Calculated properties

PBE0 predicts that D023 ZrAl3 [I4/mmm] has a cell volume V of 275.4 Å³ and a number of atoms in the cell of 16.